With PBE+D3, we obtain for InP (uniaxial [110] strain of +2.4%, laterally clamped) an electron effective mass m* of 0.04 m₀. Experiment gives unstrained InP (cubic, F-43m) an electron mass of 0.08 m_e.

Calculations on CuCaNaO2 (I4mm) with LAK yield a D_calc of 3.71 g/cm³.